Computed values

| Crystal | Space group | System | experiment | Theory | Remark | Result |
|---|---|---|---|---|---|---|
| γ-TiAl | - | - | - | PBEsol+DMFT at 600 K with a fixed double counting | - | relative DMFT spectral weight of the magnetic ions at the poorer gap edge (taken as 0 for no gap or a gap set by a wide band) 0.00 %; electronic heat capacity coefficient by DMFT 5.98 mJ/(mol K²) |
| UTiNb2O10 | Fddd | - | - | r2SCAN | - | S_vib(50 K) 24 J/(mol K); S_vib(100 K) 80 J/(mol K); S_vib(200 K) 197 J/(mol K); S_vib(298 K) 293 J/(mol K); S_vib(600 K) 500 J/(mol K); S_vib(1000 K) 669 J/(mol K) |
| La4Ag3Zn2 | P-3m1 | - | - | r2SCAN | - | E_above_hull 80 meV atom⁻¹; E_coh 3.26 eV per atom; total density of states (TDOS) at EF 0.76 per eV per atom; Sommerfeld parameter γ from the bare DOS at EF 16.20 mJ/(mol K²); volumetric mass density 7.29 g/cm³ |
| Ti2Pd9Zn | P4/mmm, no. 123 | - | - | r2SCAN | - | E_above_hull 3 meV atom⁻¹; E_coh 4.55 eV per atom; total density of states (TDOS) at EF 0.57 per eV per atom; Sommerfeld parameter γ from the bare DOS at EF 16.1 mJ/(mol K²); volumetric mass density 10.53 g/cm³ |
| Zr5B2Te | I4/mcm, no. 140 | - | - | r2SCAN | - | E_above_hull 107 meV atom⁻¹; E_coh 5.98 eV per atom; total density of states (TDOS) at EF 0.77 per eV per atom; Sommerfeld parameter γ from the bare DOS at EF 14.64 mJ/(mol K²); volumetric mass density 6.98 g/cm³; SOC-corrected formation energy -0.593 eV per atom |
| δ1-LiZnPO4 | - | - | - | r2SCAN | - | heat capacity at constant volume (50 K) 17.5 J/(mol K); heat capacity at constant volume (100 K) 45.5 J/(mol K); heat capacity at constant volume (200 K) 88.9 J/(mol K); heat capacity at constant volume (298 K) 116.2 J/(mol K); heat capacity at constant volume (600 K) 152.6 J/(mol K); heat capacity at constant volume (1000 K) 165.9 J/(mol K) |
| amorphous In16Se73S11 | - | - | - | r2SCAN+rVV10 | a learned potential made the glass | phonon contribution to the entropy at 300 K 5.12 k_B per atom; energy of zero-point motion 25.6 meV atom⁻¹ |
| Heusler HfNi2Al | Fm-3m, no. 225 | - | Sommerfeld coefficient = 10.848 mJ/(mol K²) (Heusler) | PBEsol+DMFT | - | Sommerfeld coefficient γ 7.776 mJ/(mol K²) |
| CaPdP | P63/mmc, no. 194 | +2% equibiaxial strain in (10-10), other strain components zero | - | PBEsol+DMFT | - | Sommerfeld coefficient γ 4.239 mJ/(mol K²) |
| LaFe2PN | Cmcm, no. 63 | - | - | PBEsol+DMFT | - | Sommerfeld coefficient γ 13.240 mJ/(mol K²) |
| Ti3GaH | Pm-3m | - | - | r2SCAN | - | E_above_hull 0.0 meV atom⁻¹; E_coh 4.30 eV per atom; total density of states (TDOS) at EF 0.77 per eV per atom; Sommerfeld parameter γ from the bare DOS at EF 9.10 mJ/(mol K²); volumetric mass density 5.43 g/cm³ |
| W3Mo13 | Amm2 | - | - | r2SCAN | - | E_above_hull 3 meV atom⁻¹; E_coh 6.07 eV per atom; total density of states (TDOS) at EF 0.48 per eV per atom; Sommerfeld parameter γ from the bare DOS at EF 18.2 mJ/(mol K²); volumetric mass density 11.9 g/cm³; SOC-corrected formation energy 0.004 eV per atom |
| amorphous indium gallium zinc tin oxide (In0.53Ga0.21Zn0.16Sn0.1O1.47) | - | - | - | r2SCAN+rVV10 | a learned potential made the glass | phonon contribution to the entropy at 300 K 2.61 k_B per atom; energy of zero-point motion 62.8 meV atom⁻¹ |
| Ba4Co3NbO12 | P1, no. 1 | - | - | r2SCAN+U | - | heat capacity at constant volume (50 K) 70 J/(mol K); heat capacity at constant volume (100 K) 170 J/(mol K); heat capacity at constant volume (200 K) 316 J/(mol K); heat capacity at constant volume (298 K) 392 J/(mol K); heat capacity at constant volume (600 K) 466 J/(mol K); heat capacity at constant volume (1000 K) 486 J/(mol K) |
| CaFeRhP2 | F222, no. 22 | atomic ordering with I-4m2 symmetry | - | PBEsol+DMFT | - | Sommerfeld coefficient γ 10.465 mJ/(mol K²) |
| Al2SiO5 | Pnnm | - | standard entropy = 93.22 J/(mol K) (andalusite, 298.15 K) | r2SCAN | - | S_vib(50 K) 1.6 J/(mol K); S_vib(100 K) 12.8 J/(mol K); S_vib(200 K) 51.2 J/(mol K); S_vib(298 K) 92.8 J/(mol K); S_vib(600 K) 196.8 J/(mol K); S_vib(1000 K) 289.6 J/(mol K) |